We ran r2SCANh on Bi$_2$Au$_3$Rb$_3$ (R$\bar{3}$m) and found that its total magnetic moment is 0.00 μB per formula unit. When FeTi2Si2 (P4/mbm) is calculated with HSE (remark: other calculations of this phase find no net moment), the total magnetic moment is 2.02 μB per formula unit. When epsilon-InAu$_3$ is calculated with r²SCAN, the total magnetic moment is 0.00 μB per formula unit. When Co$_3$V (I4/mmm) is calculated with GGA-PBEsol (remark: another spin order may be lower), the total magnetic moment is 1.89 μB per formula unit. We ran LDA on Cu4O3 (I41/amd) and found that its total magnetic moment is 0.68 μB per formula unit. We ran HSE on In2Si3TeO12 (P2) and found that its total magnetic moment is 0.00 μB per formula unit. When nickel(II) oxide (NiO) (Fm$\bar{3}$m) is calculated with r2SCAN+U+rVV10, the total magnetic moment is 0.00 μB per formula unit. We ran MS2 on Al$_2$Co$_3$V (P4/mmm) (remark: other calculations of this phase find no net moment) and found that its total magnetic moment is 2.27 μB per formula unit.